{"formula": "Aurivillius-phase BaBi₂Ta₂O₉", "sg": "I4/mmm", "xc": "r²SCAN shifted to the HSE06 gap + SOC", "threshold energy for direct absorption of 1 per micrometer [eV]": 3.61, "calculated absorption onset relative to the band gap [eV]": 0.53, "threshold energy for direct absorption of 10 per micrometer [eV]": 4.25, "direct absorption coefficient at 589 nm [per μm]": 0.00, "ideal solar cell efficiency for a 0.5 μm thick absorber with direct absorption only [%]": 0.9}
{"formula": "trigonal thallium promethium cadmium chloride (TlPmCdCl₆)", "sg": "P-31c", "xc": "r²SCAN+rVV10 shifted to the HSE06 gap", "remark": "4f levels left out", "threshold energy for direct absorption of 1 per micrometer [eV]": 4.97, "calculated absorption onset relative to the band gap [eV]": 0.39, "threshold energy for direct absorption of 10 per micrometer [eV]": 5.54, "direct absorption coefficient at 589 nm [per μm]": 0.00, "ideal solar cell efficiency for a 0.5 μm thick absorber with direct absorption only [%]": 0.0}
{"formula": "triclinic C₁₁H₉BrN₂O₂", "sg": "P-1", "xc": "r²SCAN+rVV10 shifted to the HSE06 gap", "threshold energy for direct absorption of 1 per micrometer [eV]": 3.93, "calculated absorption onset relative to the band gap [eV]": 0.02, "threshold energy for direct absorption of 10 per micrometer [eV]": 4.11, "direct absorption coefficient at 589 nm [per μm]": 0.00, "ideal solar cell efficiency for a 0.5 μm thick absorber with direct absorption only [%]": 0.1}
{"formula": "La2O2(O2)", "sg": "Immm", "xc": "r²SCAN shifted to the HSE06 gap", "threshold energy for direct absorption of 1 per micrometer [eV]": 5.39, "calculated absorption onset relative to the band gap [eV]": 0.88, "threshold energy for direct absorption of 10 per micrometer [eV]": 6.08, "direct absorption coefficient at 589 nm [per μm]": 0.00, "ideal solar cell efficiency for a 0.5 μm thick absorber with direct absorption only [%]": 0.0}
{"formula": "rhombohedral Bi₆TeO₁₂", "sg": "R-3", "xc": "r²SCAN shifted to the HSE06 gap", "threshold energy for direct absorption of 1 per micrometer [eV]": 3.80, "calculated absorption onset relative to the band gap [eV]": 0.21, "threshold energy for direct absorption of 10 per micrometer [eV]": 3.97, "direct absorption coefficient at 589 nm [per μm]": 0.00, "ideal solar cell efficiency for a 0.5 μm thick absorber with direct absorption only [%]": 0.2}
{"formula": "monoclinic Cs₂Np₂(PO₄)F₇", "sg": "P2₁/c", "xc": "r²SCAN shifted to the HSE06 gap", "threshold energy for direct absorption of 1 per micrometer [eV]": 3.54, "calculated absorption onset relative to the band gap [eV]": 0.07, "threshold energy for direct absorption of 10 per micrometer [eV]": 5.68, "direct absorption coefficient at 589 nm [per μm]": 0.00, "ideal solar cell efficiency for a 0.5 μm thick absorber with direct absorption only [%]": 0.9}
{"formula": "orthorhombic potassium thallium niobium oxide (KTl₂NbO₄)", "sg": "Pmn2₁", "xc": "r²SCAN+rVV10 shifted to the HSE06 gap", "threshold energy for direct absorption of 1 per micrometer [eV]": 3.78, "calculated absorption onset relative to the band gap [eV]": 0.83, "threshold energy for direct absorption of 10 per micrometer [eV]": 3.98, "direct absorption coefficient at 589 nm [per μm]": 0.00, "ideal solar cell efficiency for a 0.5 μm thick absorber with direct absorption only [%]": 0.5}
{"formula": "C4H2ClN3O2", "sg": "Pna21", "xc": "r²SCAN+rVV10 shifted to the HSE06 gap", "threshold energy for direct absorption of 1 per micrometer [eV]": 4.03, "calculated absorption onset relative to the band gap [eV]": 0.06, "threshold energy for direct absorption of 10 per micrometer [eV]": 4.07, "direct absorption coefficient at 589 nm [per μm]": 0.00, "ideal solar cell efficiency for a 0.5 μm thick absorber with direct absorption only [%]": 0.0}
{"formula": "triclinic C₁₈H₁₂N₆", "sg": "P-1", "xc": "r²SCAN+rVV10 shifted to the HSE06 gap", "threshold energy for direct absorption of 1 per micrometer [eV]": 4.01, "calculated absorption onset relative to the band gap [eV]": 0.16, "threshold energy for direct absorption of 10 per micrometer [eV]": 4.33, "direct absorption coefficient at 589 nm [per μm]": 0.00, "ideal solar cell efficiency for a 0.5 μm thick absorber with direct absorption only [%]": 0.0}
{"formula": "trigonal sodium thallium uranium bromide (NaTlUBr₆)", "sg": "P-31c", "xc": "r²SCAN+U shifted to the HSE06 gap", "threshold energy for direct absorption of 1 per micrometer [eV]": 2.96, "calculated absorption onset relative to the band gap [eV]": 0.15, "threshold energy for direct absorption of 10 per micrometer [eV]": 4.54, "direct absorption coefficient at 589 nm [per μm]": 0.00, "ideal solar cell efficiency for a 0.5 μm thick absorber with direct absorption only [%]": 3.0}
{"formula": "CoBO3", "sg": "P-1", "xc": "r²SCAN+U shifted to the HSE06 gap", "threshold energy for direct absorption of 1 per micrometer [eV]": 3.37, "calculated absorption onset relative to the band gap [eV]": 0.04, "threshold energy for direct absorption of 10 per micrometer [eV]": 3.42, "direct absorption coefficient at 589 nm [per μm]": 0.00, "ideal solar cell efficiency for a 0.5 μm thick absorber with direct absorption only [%]": 1.8}
{"formula": "orthorhombic Na₇O₂(PO₄)", "sg": "Ibam", "xc": "r²SCAN shifted to the HSE06 gap", "threshold energy for direct absorption of 1 per micrometer [eV]": 3.12, "calculated absorption onset relative to the band gap [eV]": 0.15, "threshold energy for direct absorption of 10 per micrometer [eV]": 4.75, "direct absorption coefficient at 589 nm [per μm]": 0.00, "ideal solar cell efficiency for a 0.5 μm thick absorber with direct absorption only [%]": 3.0}
{"formula": "monoclinic C₄H₃N₃", "sg": "Pc", "xc": "r²SCAN+rVV10 shifted to the HSE06 gap", "threshold energy for direct absorption of 1 per micrometer [eV]": 5.54, "calculated absorption onset relative to the band gap [eV]": 0.13, "threshold energy for direct absorption of 10 per micrometer [eV]": 5.54, "direct absorption coefficient at 589 nm [per μm]": 0.00, "ideal solar cell efficiency for a 0.5 μm thick absorber with direct absorption only [%]": 0.0}
{"formula": "monoclinic C₆H₁₄N₄O₆", "sg": "P2₁/c", "xc": "r²SCAN+rVV10 shifted to the HSE06 gap", "threshold energy for direct absorption of 1 per micrometer [eV]": 4.78, "calculated absorption onset relative to the band gap [eV]": 0.06, "threshold energy for direct absorption of 10 per micrometer [eV]": 5.82, "direct absorption coefficient at 589 nm [per μm]": 0.00, "ideal solar cell efficiency for a 0.5 μm thick absorber with direct absorption only [%]": 0.0}
{"formula": "monoclinic GeBrF", "sg": "P2₁/m", "xc": "r²SCAN+rVV10 shifted to the HSE06 gap", "threshold energy for direct absorption of 1 per micrometer [eV]": 3.62, "calculated absorption onset relative to the band gap [eV]": 0.31, "threshold energy for direct absorption of 10 per micrometer [eV]": 3.69, "direct absorption coefficient at 589 nm [per μm]": 0.00, "ideal solar cell efficiency for a 0.5 μm thick absorber with direct absorption only [%]": 0.7}
{"formula": "monoclinic lithium thallium thulium chloride (LiTlTmCl₅)", "sg": "C2/c", "xc": "r²SCAN+rVV10 shifted to the HSE06 gap", "remark": "4f levels left out", "threshold energy for direct absorption of 1 per micrometer [eV]": 5.59, "calculated absorption onset relative to the band gap [eV]": 0.29, "threshold energy for direct absorption of 10 per micrometer [eV]": 5.90, "direct absorption coefficient at 589 nm [per μm]": 0.00, "ideal solar cell efficiency for a 0.5 μm thick absorber with direct absorption only [%]": 0.0}
{"formula": "NaInSi₂O₆ pyroxene", "xc": "r²SCAN shifted to the HSE06 gap", "threshold energy for direct absorption of 1 per micrometer [eV]": 5.83, "calculated absorption onset relative to the band gap [eV]": 0.24, "threshold energy for direct absorption of 10 per micrometer [eV]": 7.10, "direct absorption coefficient at 589 nm [per μm]": 0.00, "ideal solar cell efficiency for a 0.5 μm thick absorber with direct absorption only [%]": 0.0}
{"formula": "monoclinic C₁₀H₁₇BN₄O₅", "sg": "P2₁", "xc": "r²SCAN+rVV10 shifted to the HSE06 gap", "threshold energy for direct absorption of 1 per micrometer [eV]": 4.69, "calculated absorption onset relative to the band gap [eV]": 0.00, "threshold energy for direct absorption of 10 per micrometer [eV]": 4.69, "direct absorption coefficient at 589 nm [per μm]": 0.00, "ideal solar cell efficiency for a 0.5 μm thick absorber with direct absorption only [%]": 0.0}
{"formula": "triclinic MgFeAlCr₃O₈", "sg": "P1", "xc": "r²SCAN+U shifted to the HSE06 gap", "threshold energy for direct absorption of 1 per micrometer [eV]": 3.30, "calculated absorption onset relative to the band gap [eV]": 0.05, "threshold energy for direct absorption of 10 per micrometer [eV]": 4.61, "direct absorption coefficient at 589 nm [per μm]": 0.00, "ideal solar cell efficiency for a 0.5 μm thick absorber with direct absorption only [%]": 2.2}
{"formula": "C14H10F3NO", "sg": "P-1", "xc": "r²SCAN+rVV10 shifted to the HSE06 gap", "threshold energy for direct absorption of 1 per micrometer [eV]": 3.95, "calculated absorption onset relative to the band gap [eV]": 0.10, "threshold energy for direct absorption of 10 per micrometer [eV]": 3.96, "direct absorption coefficient at 589 nm [per μm]": 0.00, "ideal solar cell efficiency for a 0.5 μm thick absorber with direct absorption only [%]": 0.0}
{"formula": "orthorhombic C₄H₅NO₃", "sg": "P2₁2₁2₁", "xc": "r²SCAN+rVV10 shifted to the HSE06 gap", "threshold energy for direct absorption of 1 per micrometer [eV]": 5.83, "calculated absorption onset relative to the band gap [eV]": 0.00, "threshold energy for direct absorption of 10 per micrometer [eV]": 5.84, "direct absorption coefficient at 589 nm [per μm]": 0.00, "ideal solar cell efficiency for a 0.5 μm thick absorber with direct absorption only [%]": 0.0}
{"formula": "trigonal silver bismuth cobalt fluoride (AgBiCoF₆)", "sg": "P-31c", "xc": "r²SCAN+U shifted to the HSE06 gap", "threshold energy for direct absorption of 1 per micrometer [eV]": 4.61, "calculated absorption onset relative to the band gap [eV]": 0.54, "threshold energy for direct absorption of 10 per micrometer [eV]": 4.82, "direct absorption coefficient at 589 nm [per μm]": 0.00, "ideal solar cell efficiency for a 0.5 μm thick absorber with direct absorption only [%]": 0.0}
{"formula": "monoclinic sodium yttrium iodide (NaYI₄)", "sg": "P2/m", "xc": "r²SCAN+rVV10 shifted to the HSE06 gap", "threshold energy for direct absorption of 1 per micrometer [eV]": 3.39, "calculated absorption onset relative to the band gap [eV]": 0.15, "threshold energy for direct absorption of 10 per micrometer [eV]": 4.37, "direct absorption coefficient at 589 nm [per μm]": 0.00, "ideal solar cell efficiency for a 0.5 μm thick absorber with direct absorption only [%]": 1.6}
{"formula": "orthorhombic manganese gallium aluminum oxide (MnGaAlO₄)", "sg": "Cmcm", "xc": "r²SCAN+U shifted to the HSE06 gap", "threshold energy for direct absorption of 1 per micrometer [eV]": 3.90, "calculated absorption onset relative to the band gap [eV]": 1.08, "threshold energy for direct absorption of 10 per micrometer [eV]": 5.31, "direct absorption coefficient at 589 nm [per μm]": 0.00, "ideal solar cell efficiency for a 0.5 μm thick absorber with direct absorption only [%]": 0.8}